Computed values

formula, symmetry, functional, remark, result
Fe14SiV, "Cmmm, #65", r2SCAN, -, g(EF) 0.54 per eV per atom
Co6La12Pt, "Im-3, #204", r2SCAN, -, Fermi-level DOS including spin-orbit effects 0.87 per eV per atom; atomisation energy per atom including spin-orbit effects 4.24 eV per atom
Ba4NiZn, "P4/mmm, #123", optPBE-vdW, -, E_form -0.09 eV per atom
KO5PuSr2, "Immm, #71", r2SCAN, -, density of states effective mass for electrons 23 m₀; CB effective density of states at 300 K 2.7e+21 per cm³; energy offset of the next same-spin conduction band 0.12 eV; mh* 3.6 m₀; effective hole mass for density of states calculations 4.6 m₀; effective DOS Nv (T = 300 K) 2.5e+20 per cm³
CsCl-type CdHo, -, r2SCAN, -, n(Ho 5d) per atom summed over filled states 2.5; occupied Ho 5d band centre relative to EF -1.72 eV; n(Cd 4d) per atom summed over filled states 9.9; occupied Cd 4d band centre relative to EF -8.98 eV
Cu4O9P2, "Pnma, #62", r2SCAN, without LO-TO splitting, top zone-centre optical mode 1209 1/cm
crystalline NbTi on amorphous HfO2, -, r2SCAN with HSE06 band edges, a learned potential made the glass; doubtful, φBp 4.291 eV
AuInPt2, "Cmmm, #65", r2SCAN, -, closest Pt–Au contact distance 2.84 angstrom; closest Pt–In contact distance 2.84 angstrom